Q: What does DFT-r2SCAN give for wadeite-type TiTl2Si3O9?
A: The electric field gradient Vzz at Si is 3.27 ×10²¹ V/m² and the electric field gradient asymmetry η at the silicon nucleus is 0.80.

Task: estimate the r²SCAN+rVV10 result for In3SBr7 [P3m1].
Answer: electric field gradient Vzz at In -3.26 ×10²¹ V/m², electric field gradient asymmetry η at the indium nucleus 0.01, magnitude of the In quadrupole coupling constant 60.9 MHz, highest In NQR frequency 10.1 MHz, electric field gradient Vzz at S -4.89 ×10²¹ V/m² and electric field gradient asymmetry η at the sulfur nucleus 0.00

Task: estimate the DFT-r2SCAN result for PmHTe [P-6m2].
Answer: electric field gradient Vzz at H -0.36 ×10²¹ V/m², electric field gradient asymmetry η at the hydrogen nucleus 0.00, magnitude of the H quadrupole coupling constant 0.025 MHz, highest H NQR frequency 0.019 MHz, electric field gradient Vzz at Te 7.73 ×10²¹ V/m² and electric field gradient asymmetry η at the tellurium nucleus 0.00

Task: estimate the r²SCAN+U result for CrVO4-type VPO4 [Cmcm].
Answer: electric field gradient Vzz at V 8.38 ×10²¹ V/m², electric field gradient asymmetry η at the vanadium nucleus 0.34, magnitude of the V quadrupole coupling constant 10.5 MHz, highest V NQR frequency 2.23 MHz, electric field gradient Vzz at P -1.06 ×10²¹ V/m² and electric field gradient asymmetry η at the phosphorus nucleus 0.98

Task: estimate the DFT-r2SCAN result for La2Co3RuAs4 [P-4m2].
Answer: electric field gradient Vzz at La -1.56 ×10²¹ V/m², electric field gradient asymmetry η at the lanthanum nucleus 0.82, magnitude of the La quadrupole coupling constant 7.78 MHz, highest La NQR frequency 1.55 MHz, electric field gradient Vzz at Ru -2.65 ×10²¹ V/m² and electric field gradient asymmetry η at the ruthenium nucleus 0.03

Q: What does r²SCAN+rVV10 give for RaCaCl4 [P2/c]?
A: The electric field gradient Vzz at Ra is -5.94 ×10²¹ V/m², the electric field gradient asymmetry η at the radium nucleus is 0.47, the electric field gradient Vzz at Ca is 1.22 ×10²¹ V/m², the electric field gradient asymmetry η at the calcium nucleus is 0.95, the magnitude of the Ca quadrupole coupling constant is 1.21 MHz and the highest Ca NQR frequency is 0.233 MHz.

Task: estimate the DFT-r2SCAN result for RhW2Ti2 [I4/mmm].
Answer: electric field gradient Vzz at Ti -0.05 ×10²¹ V/m², electric field gradient asymmetry η at the titanium nucleus 0.00, magnitude of the Ti quadrupole coupling constant 0.310 MHz, highest Ti NQR frequency 0.066 MHz, electric field gradient Vzz at W 10.3 ×10²¹ V/m² and electric field gradient asymmetry η at the tungsten nucleus 0.00

Task: estimate the DFT-r2SCAN result for SnNiDy [Pnma].
Answer: electric field gradient Vzz at Ni 2.13 ×10²¹ V/m², electric field gradient asymmetry η at the nickel nucleus 0.97, magnitude of the Ni quadrupole coupling constant 8.35 MHz, highest Ni NQR frequency 4.79 MHz, electric field gradient Vzz at Sn 10.1 ×10²¹ V/m² and electric field gradient asymmetry η at the tin nucleus 0.09